First-principles data

Q: What does r2SCAN meta-GGA give for trigonal K₂LiCoH₆ (P3̄m1)?
A: The unit cell volume is 126.7 Å³ and the number of formula units Z is 1.

Q: What does GGA-PBEsol give for tetragonal ZrIr₂Li (P4/mmm)?
A: The unit-cell volume (4 atoms) is 59.46 Å³.

Q: What does rVV10 give for Mo2W2Se7S (Cm)?
A: The volume of the unit cell is 504.3 Å³ and the number of atoms in the cell is 24.

Task: estimate the r²SCAN0+SOC result for rhombohedral SbInF₆ (R3̄).
Answer: conventional cell volume (hexagonal axes) 414.3 Å³ and number of atoms in the cell 24

Q: What does r2SCAN meta-GGA give for Nb5Ni2 (I4/mmm)?
A: The unit cell volume is 222.9 Å³ and the number of formula units Z is 2.

Q: What does PET-OMat-S (machine-learned potential) give for orthorhombic NbV₃C₄ (Pmm2)?
A: The conventional cell volume is 97.62 Å³, the number of formula units Z is 1 and the volume per atom is 12.20 Å³.

Q: What does r²SCAN+U give for tetragonal Fe₃O₄ (I4₁/amd)?
A: The unit cell volume (28 atoms) is 306.3 Å³ and the volume per atom is 10.94 Å³.

Q: What does GGA-PBE give for CsAu (P63/mmc)?
A: The unit cell volume (8 atoms) is 423.4 Å³.